Calculated properties

| compound | space group | case | theory | result |
|---|---|---|---|---|
| Ca3PbS4 | Pmmm | gap: HSE06, wavelength: 589, thickness: 500 | an independent-particle absorption spectrum (r²SCAN, shifted to HSE06's gap) | computed absorption onset relative to the band gap 0.24 eV; refractive index at 589 nm 2.69; optical birefringence at 589 nm 0.412 |
| Al5Nb3O12 | P-3c1 | - | an independent-particle absorption spectrum (r²SCAN+rVV10, shifted to HSE06's gap) | computed absorption onset relative to the band gap 0.09 eV; optical birefringence at 589 nm 0.831; refractive index at 589 nm 2.59 |